With PBE0, we obtain for the Nb-Ir-Ga-Bi compound Nb2Ir2GaBi (I-42d) a unit cell volume of 463.0 Å³ and a number of formula units Z of 4.